Simulation summary

## monoclinic Y₃Co₂Ga₄ [C2/m]
r²SCAN results
energy above hull: 33 meV/atom
cohesive energy: 4.25 eV/atom
states at Fermi level: 0.53 per eV per atom
unenhanced Sommerfeld coefficient: 11.25 mJ/(mol K²)
density: 6.28 g/cm³

## monoclinic YbThGe₂O₇ [C2]
r²SCAN results
energy above hull: 131 meV/atom
cohesive energy: 5.96 eV/atom
states at Fermi level: 0.30 per eV per atom
unenhanced Sommerfeld coefficient: 7.7 mJ/(mol K²)
density: 6.73 g/cm³
formation energy with spin-orbit coupling: -2.723 eV/atom

## Pd3Pb2S2 [R-3m]
r²SCAN results
energy above hull: 9 meV/atom
cohesive energy: 3.89 eV/atom
states at Fermi level: 0.26 per eV per atom
unenhanced Sommerfeld coefficient: 4.27 mJ/(mol K²)
density: 9.09 g/cm³
formation energy with spin-orbit coupling: -0.442 eV/atom
lab value: Pd3Pb2S2 (laflammeite, monoclinic): density = 9.41 g/cm³ (natural mineral, calculated from X-ray cell)

## tetragonal Ca₂Pt₃CuSi₄ [P4̄m2]
r²SCAN results
energy above hull: 0.0 meV/atom
cohesive energy: 5.25 eV/atom
states at Fermi level: 0.39 per eV per atom
unenhanced Sommerfeld coefficient: 9.1 mJ/(mol K²)
density: 8.16 g/cm³
formation energy with spin-orbit coupling: -0.871 eV/atom

## trigonal HgScTc₂O₈ [P3̄m1]
r2SCAN+rVV10 results
energy above hull: 117 meV/atom
cohesive energy: 5.20 eV/atom
states at Fermi level: 0.40 per eV per atom
unenhanced Sommerfeld coefficient: 11.3 mJ/(mol K²)
density: 4.28 g/cm³
formation energy with spin-orbit coupling: -1.773 eV/atom

## orthorhombic LaMgSb₃ [Pbcm]
r2SCAN+rVV10 results
energy above hull: 63 meV/atom
cohesive energy: 3.62 eV/atom
states at Fermi level: 0.32 per eV per atom
unenhanced Sommerfeld coefficient: 3.75 mJ/(mol K²)
density: 6.31 g/cm³
formation energy with spin-orbit coupling: -0.736 eV/atom

## cubic CaLaAgIn [F4̄3m]
r²SCAN results
energy above hull: 15 meV/atom
cohesive energy: 3.30 eV/atom
states at Fermi level: 0.68 per eV per atom
unenhanced Sommerfeld coefficient: 6.44 mJ/(mol K²)
density: 5.89 g/cm³

## orthorhombic Ta₆Mo₅Fe [Immm]
r²SCAN results
energy above hull: 25 meV/atom
cohesive energy: 6.87 eV/atom
states at Fermi level: 0.56 per eV per atom
unenhanced Sommerfeld coefficient: 16.0 mJ/(mol K²)
density: 13.77 g/cm³
formation energy with spin-orbit coupling: -0.163 eV/atom

## orthorhombic LuCoGe₂ [Cmcm]
r²SCAN results
energy above hull: 51 meV/atom
cohesive energy: 4.72 eV/atom
states at Fermi level: 0.40 per eV per atom
unenhanced Sommerfeld coefficient: 3.80 mJ/(mol K²)
density: 9.32 g/cm³

## cubic TiMoFe₄ [F4̄3m]
r²SCAN results
energy above hull: 123 meV/atom
cohesive energy: 4.82 eV/atom
states at Fermi level: 1.00 per eV per atom
unenhanced Sommerfeld coefficient: 14.16 mJ/(mol K²)
density: 7.75 g/cm³

## tetragonal Au₄InSn₂Sb [I4/mmm]
r²SCAN results
energy above hull: 45 meV/atom
cohesive energy: 3.25 eV/atom
states at Fermi level: 0.39 per eV per atom
unenhanced Sommerfeld coefficient: 7.36 mJ/(mol K²)
density: 11.38 g/cm³
formation energy with spin-orbit coupling: -0.103 eV/atom

## WCr4Al [F-43m]
r²SCAN results
energy above hull: 229 meV/atom
cohesive energy: 4.12 eV/atom
states at Fermi level: 0.52 per eV per atom
unenhanced Sommerfeld coefficient: 7.44 mJ/(mol K²)
density: 9.16 g/cm³
formation energy with spin-orbit coupling: 0.140 eV/atom

## trigonal FePd₂ [P3̄m1]
r²SCAN results
energy above hull: 51 meV/atom
cohesive energy: 4.40 eV/atom
states at Fermi level: 0.64 per eV per atom
unenhanced Sommerfeld coefficient: 4.56 mJ/(mol K²)
density: 10.47 g/cm³

## hexagonal Sc₂NS [P6₃/mmc]
r²SCAN results
energy above hull: 36 meV/atom
cohesive energy: 6.07 eV/atom
states at Fermi level: 0.42 per eV per atom
unenhanced Sommerfeld coefficient: 3.92 mJ/(mol K²)
density: 3.93 g/cm³

## orthorhombic YHfZn₄ [Pmmm]
r²SCAN results
energy above hull: 48 meV/atom
cohesive energy: 3.05 eV/atom
states at Fermi level: 0.64 per eV per atom
unenhanced Sommerfeld coefficient: 9.00 mJ/(mol K²)
density: 8.13 g/cm³
formation energy with spin-orbit coupling: -0.322 eV/atom

## hexagonal Zr₃Co₂PtAl₃ [P6̄2m]
r²SCAN results
energy above hull: 19 meV/atom
cohesive energy: 5.49 eV/atom
states at Fermi level: 0.50 per eV per atom
unenhanced Sommerfeld coefficient: 10.71 mJ/(mol K²)
density: 7.45 g/cm³
formation energy with spin-orbit coupling: -0.711 eV/atom